{"compound": "Cu10Zn", "space_group": "C2/m", "method": "r2SCAN meta-GGA", "ΔE_f [eV/atom]": -0.03}
{"compound": "C13H16O3", "space_group": "P21", "method": "r2SCAN+rVV10", "a-axis electron effective mass [m_e]": 5.3}
{"compound": "hexagonal nickel copper silicide (Ni3CuSi2)", "space_group": "P6/mmm", "method": "MACE-MPA-0 (machine-learned potential)", "elastic tensor component C44 [GPa]": 64.63, "isotropic Poisson ratio (VRH)": 0.285, "aggregate compressional wave velocity V_P [km/s]": 6.326, "transverse acoustic velocity v_T in polycrystalline form [km/s]": 3.469, "Debye temperature from elastic wave velocities [K]": 487.8}
{"compound": "orthorhombic osmium sesquisilicide (Os2Si3)", "space_group": "Pbcn", "system": "Al(Si), 8d site (0.18, 0.06, 0.59)", "method": "DD-RSH-CAM", "(0/1−) defect level above the top of the valence band [eV]": 0.00, "(0/1−) defect level below the bottom of the conduction band [eV]": 1.17}
{"compound": "monoclinic manganese scandium fluoride (MnScF7)", "space_group": "P21", "method": "r2SCAN+U", "average atomic basin volume of manganese from Bader analysis [Å3]": 6.2, "average atomic basin volume of scandium from Bader analysis [Å3]": 8.2, "average atomic basin volume of fluorine from Bader analysis [Å3]": 13.1}
{"compound": "orthorhombic platinum boride (Pt3B)", "space_group": "Imm2", "system": "(010) facet, Pt termination above PtB", "method": "r2SCAN meta-GGA", "out-of-plane displacement of outer platinum atoms (positive away from the slab centre) [Å]": -0.10}
{"compound": "cubic Hf3N4", "space_group": "I-43d", "system": "+3% uniaxial strain along [110], other dimensions held", "method": "rMGGAC", "calculated direct gap E_g,dir [eV]": 1.546, "experiment": "unstrained Hf3N4 (cubic Th3P4 type, I-43d): band gap 1.8 eV (nearly direct; spectroscopy combined with theory, soft X-ray spectroscopy)"}
{"compound": "orthorhombic Ta4BTe8", "space_group": "Pbam", "method": "r2SCAN+rVV10", "maximum phonon frequency [cm⁻¹]": 708, "average phonon frequency [cm⁻¹]": 163, "Debye temperature from the first moment of the phonon density of states [K]": 314, "widest phononic band gap [cm⁻¹]": 344, "zero-point energy (ZPE) [meV per atom]": 30.4, "mass-specific isochoric heat capacity at 298 K [J g⁻¹ K⁻¹]": 0.172}
{"compound": "cubic titanium technetium silicide (TiTc2Si)", "space_group": "Fm-3m", "system": "(221) facet", "method": "r2SCAN meta-GGA", "specific surface energy [J/m2]": 2.52}
{"compound": "BaMoO4", "space_group": "I41/amd", "system": "holes", "method": "r2SCAN+SOC", "Seebeck coefficient (1e+18 cm⁻³ doping, 600 K) [μV K⁻¹]": 854, "Seebeck coefficient (1e+19 cm⁻³ doping, 600 K) [μV K⁻¹]": 655, "Seebeck coefficient (1e+20 cm⁻³ doping, 600 K) [μV K⁻¹]": 457, "Seebeck coefficient (1e+21 cm⁻³ doping, 600 K) [μV K⁻¹]": 259}
{"compound": "orthorhombic ordered Sn3Te0.5Se0.5", "space_group": "Pmm2", "system": "biaxial ε_∥ = -1.6%, (010) plane", "method": "DFT (PBEsol)", "longest center-to-vertex distance in the Sn coordination polyhedron [Å]": 3.074, "strain perpendicular to the (010) plane [%]": 0.622}
{"compound": "marcasite-type ruthenium diarsenide(110) surface", "space_group": "Pnnm", "system": "As termination above As and 2 Ru, from the bulk band edges", "method": "r2SCAN meta-GGA", "surface electron affinity (EA) [eV]": 4.76}
{"compound": "tetragonal hafnium palladium antimonide (Hf2PdSb3)", "space_group": "P-4m2", "method": "PBEsol+SOC", "plasma frequency [eV]": 3.7, "rms Fermi velocity [×10⁶ m/s]": 0.49, "logarithmic moment ω_ln of the Eliashberg function [meV]": 11, "Allen–Dynes root-mean-square phonon frequency ω_2 [meV]": 13, "λ⟨ω²⟩ [meV²]": 88, "energy below which phonons contribute 50% of the EPC constant λ [meV]": 11}
{"compound": "orthorhombic radium calcium magnesium phosphide (RaCaMgP2)", "space_group": "Cmc21", "method": "r2SCAN+rVV10", "calculated direct band gap [eV]": 1.18, "bandgap calculated with spin–orbit coupling (SOC) [eV]": 1.06}
{"compound": "C15b Ni4MgLa", "method": "r2SCAN meta-GGA", "interband ε_2 at 3 eV": 11, "interband ε_2 at 5 eV": 10}
{"compound": "rhombohedral AlB3As4", "space_group": "R3m", "system": "with the lattice vectors of AlB3P4", "method": "r2SCAN meta-GGA", "average distance from each atom to its closest neighbor [Å]": 2.021, "average distance from the As site to the atoms in its nearest-neighbour shell [Å]": 2.019}
{"compound": "monoclinic C28H24N2O2S", "space_group": "C2", "method": "r2SCAN+rVV10", "calculated direct band gap [eV]": 3.77}
{"compound": "cubic calcium ruthenium oxide (Ca4Ru6O19)", "space_group": "I23", "method": "HSE06 hybrid DFT", "electronic contribution to the dielectric constant": 7.46, "index of refraction": 2.73, "birefringence Δn": 0.000, "sub-gap reflectivity R": 0.215, "clamped-ion polarisability [Å³ per formula unit]": 60.9}
{"compound": "monoclinic YSbS3", "space_group": "P21/m", "system": "electrons in the conduction band", "method": "HSE06+SOC", "Seebeck coefficient (1e+18 cm⁻³ doping, 600 K) [μV K⁻¹]": -646, "Seebeck coefficient (1e+19 cm⁻³ doping, 600 K) [μV K⁻¹]": -448, "Seebeck coefficient (1e+20 cm⁻³ doping, 600 K) [μV K⁻¹]": -249, "Seebeck coefficient (1e+21 cm⁻³ doping, 600 K) [μV K⁻¹]": -56}
{"compound": "trigonal ZrPoS", "space_group": "P3m1", "method": "r2SCAN+rVV10", "nearest-neighbour Zr–S distance [Å]": 2.56, "nearest-neighbour Zr–Po distance [Å]": 3.01}
{"compound": "orthorhombic Al5Sb3Te3", "space_group": "Pmm2", "method": "r2SCAN+rVV10", "energy offset between the first and second valence bands [eV]": 0.50}
{"compound": "Hf6CN", "space_group": "P-31c", "method": "r2SCAN meta-GGA", "abs. cross section per particle volume (small sphere in water, 400–700 nm) [μm²/μm³]": 16, "abs. cross section per particle volume (small sphere in water, 700–1350 nm) [μm²/μm³]": 5.8}
{"compound": "monoclinic MoFeLaCaO6", "space_group": "Pc", "method": "r2SCAN+U", "formation energy relative to the convex hull [meV per atom]": 17, "mass density [g/cm³]": 5.82}
{"compound": "orthorhombic silver cadmium gallium sulfide (AgCd2GaS4)", "space_group": "Pmn21", "method": "r2SCAN meta-GGA", "thermal pressure coefficient along the a axis at 300 K [MPa/K]": 1.4, "thermal pressure coefficient along the b axis at 300 K [MPa/K]": 1.1, "temperature derivative of thermal pressure in the c direction at 300 K [MPa/K]": 1.2}
{"compound": "orthorhombic barium gallium nitride (Ba3Ga2N4)", "space_group": "Pnna", "method": "r2SCAN meta-GGA", "average phonon frequency of the Ba atoms [cm⁻¹]": 95, "average phonon frequency of the Ga atoms [cm⁻¹]": 217, "average phonon frequency of the N atoms [cm⁻¹]": 399}
{"compound": "tetragonal barium calcium scandium antimonide (Ba2CaScSb2)", "space_group": "P-4m2", "method": "PET-OMat-S (machine-learned potential)", "V/N [Å^3/atom]": 35.8}
{"compound": "tetragonal silver orthosilicate (Ag4SiO4)", "space_group": "P42/n", "system": "Cl(O), in equilibrium with the host's decomposition products", "method": "r2SCAN with HSE06 band edges", "remark": "further charges may be stable", "defect formation energy with E_F halfway between the VBM and CBM [eV]": 2.76}
{"compound": "AgSeCl4", "space_group": "C2/c", "method": "r2SCAN+rVV10", "m_e* at 2° from the ab-plane normal [m_e]": 0.37, "conduction-band effective mass at 2° from the a axis [m_e]": 4.1, "conduction-band effective mass along b [m_e]": 4.2}
{"compound": "Na2AgF3", "space_group": "P-3m1", "method": "DFT (PBEsol)", "calculated band gap [eV]": 1.65}
{"compound": "B19 MoIr", "space_group": "Pmma", "method": "r2SCAN meta-GGA", "Eliashberg coupling constant λ": 0.54, "relative contribution of the three lowest phonon branches to λ [%]": 24, "superconducting T_c [K]": 2.2, "T_c^aniso [K]": 2.9, "T_c^McMillan [K]": 2.4, "Allen–Dynes T_c [K]": 2.4, "experiment": "superconducting temperature 8.8 K (orthorhombic)"}
{"compound": "PdSbTe", "space_group": "P213", "system": "spin-orbit: if heavy", "method": "the Boltzmann equation for a metal (on r2SCAN's electron-phonon coupling, with PBEsol's spin-orbit correction)", "r2SCAN electron-phonon resistivity at 300 K, SOC-corrected where applicable [μΩ cm]": 32.46, "intrinsic (phonon-limited) resistivity along the easy transport direction at 300 K [μΩ cm]": 32.46, "resistivity anisotropy ρ_max/ρ_min": 1.00, "r2SCAN electron mean free path at 300 K, including any spin-orbit correction [nm]": 7.3, "r2SCAN Drude scattering time τ of electrons at 300 K, including any SOC correction [fs]": 11.7, "r2SCAN resistivity of a square wire of width 8 nm at 300 K, including any spin-orbit correction [μΩ cm]": 65.2}
{"compound": "tetragonal Nb-Ni-Ir compound NbNiIr2", "space_group": "P4/mmm", "method": "r2SCAN meta-GGA", "magnitude of C_Q(Ni) [MHz]": 0.516, "highest pure quadrupole resonance frequency of nickel [MHz]": 0.258}